Simulation summary

Crystal  Symmetry  Case  Functional  Result
Li3Zn4GaAl2Si10S10  Cm  -  r2SCAN+rVV10  modulus of rigidity 35 GPa; elastic modulus 89 GPa
RhₓHf₁₋ₓSn (x = 0.75)  #198  random solid solution  r2SCAN  volume 18.9 Å³ per atom